DFT-r2SCAN run on YScSeS (R3m) finished: unit-cell volume (hexagonal axes) = 250.1 Å³, number of atoms in the cell = 12
DFT-r2SCAN run on W₈Cr (R3̄) finished: unit-cell volume (hexagonal axes, 27 atoms) = 417.7 Å³
DFT-r2SCAN run on Cu₂HgSiSeTe₃ (Cm) finished: unit-cell volume = 425.8 Å³, number of formula units Z = 2
r2SCAN+SOC run on In₄As₃Sb (R3m) finished: unit-cell volume (hexagonal axes) = 722.8 Å³, number of formula units Z = 3